tetragonal BaTiO$_3$ (100)/InSe (0001) [P6$_3$/mmc] heterointerface
functional: r²SCAN+rVV10 with HSE06 band edges
valence offset (film less substrate): -1.55 eV
conduction offset (film less substrate): 0.62 eV

P substituting for As at the TiN(001)/In$_{0.5}$Ga$_{0.5}$As(001) interface, 0.72×10¹⁴ per cm²
functional: DFT (r2SCAN)
remark: an idealized interface; this method failed its lab check on Si and Ge
segregation energy (from the interior of In0.5Ga0.5As): -0.10 eV

matlockite-type ClOPr, CB electrons
functional: hybrid DFT (HSE06)
Seebeck coefficient at 900 K (doping 1e+18 per cm³): -555 μV/K
Seebeck coefficient at 900 K (doping 1e+19 per cm³): -358 μV/K
Seebeck coefficient at 900 K (doping 1e+20 per cm³): -177 μV/K
Seebeck coefficient at 900 K (doping 1e+21 per cm³): -107 μV/K

Ba2MgBi2 (Cmc21), C on Bi's site, site 4a at 0 0.17 0.73
functional: hybrid DFT (HSE06)
transition level above valence band (0/-1): 0.47 eV
transition level below conduction band (0/-1): 0.48 eV